[r²SCAN] Cr5As (C2/m): ⟨V_Bader⟩(Cr) = 13.1 Å3, ⟨V_Bader⟩(As) = 19.3 Å3
[phonons at Γ and the response to a field (r²SCAN)] LaGaOSe2 (Pca21): static dielectric constant used in AMSET = 15.7, polar phonon effective energy ħω_eff = 33 meV
[HSE06] LiInTeSe (Cc): calculated direct band gap = 2.26 eV, bandgap calculated with spin–orbit coupling (SOC) = 2.10 eV, calculated direct band gap with SOC = 2.10 eV
[PBEsol] Mn₄PbSe₂Te₃ (I4̄m2), in the PbCd₄Se₂Te₃ lattice: net magnetic moment μ = 2.0 Bohr magnetons per atom